r2SCAN+U gives Mg5Ni3O8 [#166] a square root of the c-axis mean-square displacement (MSD) of Mg at 298 K of 0.064 Å, a u_rms of Mg perpendicular to c at 298 K of 0.063 Å, a square root of the c-axis mean-square displacement (MSD) of Ni at 298 K of 0.058 Å, a u_rms of Ni perpendicular to c at 298 K of 0.059 Å, a square root of the c-axis mean-square displacement (MSD) of O at 298 K of 0.064 Å and a u_rms of O perpendicular to c at 298 K of 0.064 Å. DFT-r2SCAN gives LaBiO3 [Pnma] a u_rms(O) along a at 298 K of 0.113 Å, an O rms displacement from equilibrium along b, ⟨u_b²⟩^(1/2), at 298 K of 0.124 Å and a square root of the c-axis mean-square displacement (MSD) of O at 298 K of 0.104 Å. DFT-r2SCAN predicts that berlinite-type GaPO4 has a square root of the c-axis mean-square displacement (MSD) of Ga at 298 K of 0.081 Å, a u_rms of Ga perpendicular to c at 298 K of 0.090 Å, a square root of the c-axis mean-square displacement (MSD) of P at 298 K of 0.079 Å, a u_rms of P perpendicular to c at 298 K of 0.088 Å, a square root of the c-axis mean-square displacement (MSD) of O at 298 K of 0.107 Å and a u_rms of O perpendicular to c at 298 K of 0.117 Å. DFT-r2SCAN gives LiMgN [Pnma] a u_rms(N) along a at 298 K of 0.074 Å, a N rms displacement from equilibrium along b, ⟨u_b²⟩^(1/2), at 298 K of 0.069 Å and a square root of the c-axis mean-square displacement (MSD) of N at 298 K of 0.072 Å.